ScIn2 (Cmmm) was studied in r²SCAN, where its net moment per formula unit equals 0.00 μB.
rhombohedral MnHfO₃ (R3c) was studied in r²SCAN, where its net moment per formula unit equals 0.00 μB.